Formula & Space group & System & Functional & Remark & Result \\
\hline
GaAl$_{3}$As$_{4}$ & P$\bar{4}$3m & Vac$_{Ga}^{0}$, Ga-rich limit & r2SCAN meta-GGA & - & E$_{f}$ (unrelaxed) 4.34 eV \\
Mo$_{6}$Co$_{6}$C & Fd$\bar{3}$m & Vac$_{Co}^{0}$, Wyckoff position 32e at (0.21, 0.21, 0.21), Co-rich limit & r2SCAN meta-GGA & - & E$_{f}$ (unrelaxed) 1.84 eV; variation of the total magnetic moment -1.8 μ_B \\
schafarzikite-type zinc antimonite & - & Vac$_{O}^{0}$, Wyckoff site 8g, x = 0.18, y = 0.68, z = 0.25, oxygen-rich environment & r2SCAN meta-GGA & - & E$_{f}$ (unrelaxed) 4.11 eV; variation of the total magnetic moment 0.0 μ_B \\
NbCoP & Pnma & Vac$_{Co}^{0}$, Co-rich limit & r2SCAN meta-GGA & - & E$_{f}$ (unrelaxed) 1.08 eV; variation of the total magnetic moment -2.4 μ_B \\
Zn$_{3}$MoN$_{4}$ & Pmn2$_{1}$ & Vac$_{N}^{0}$, 2a site (0, 0.83, 0.15), N-rich conditions & r2SCAN meta-GGA & - & E$_{f}$ (unrelaxed) 3.02 eV; variation of the total magnetic moment 1 μ_B \\
Ag$_{3}$AsS$_{3}$ (silver orthothioarsenite) & R3c & Vac$_{Ag}^{0}$, Ag-rich limit & r2SCAN meta-GGA & - & E$_{f}$ (unrelaxed) 0.52 eV \\
ScNiGe & Pnma & Vac$_{Ni}^{0}$, Ni-rich limit & r2SCAN meta-GGA & - & E$_{f}$ (unrelaxed) 1.59 eV; variation of the total magnetic moment 0.0 μ_B \\
D022 TiAl3 & I4/mmm & neutral Al vacancy, site 2b at 0 0 0.5, Al-rich & r2SCAN meta-GGA & - & E$_{f}$ (unrelaxed) 2.59 eV \\
Mg$_{2}$Ir$_{5}$GaB$_{2}$ & P4/mbm & Vac$_{Ga}^{0}$, Ga-rich limit & r2SCAN meta-GGA & - & E$_{f}$ (unrelaxed) 3.30 eV; variation of the total magnetic moment 0.0 μ_B \\
3R-calcium disilicide & - & Vac$_{Ca}^{0}$, Ca-rich limit & r2SCAN meta-GGA & - & E$_{f}$ (unrelaxed) 2.65 eV \\
chalcopyrite cadmium tin diarsenide & - & Vac$_{Sn}^{0}$, Sn-rich limit & r²SCAN+rVV10 & ends as As on Sn's site beside a vacancy of As & E$_{f}$ (unrelaxed) 4.53 eV \\
RhAs$_{2}$ (rhodium diarsenide) & P2$_{1}$/c & Vac$_{As}^{0}$, Wyckoff position 4e at (0.34, 0.63, 0.13), As-rich limit & r2SCAN meta-GGA & - & E$_{f}$ (unrelaxed) 3.35 eV \\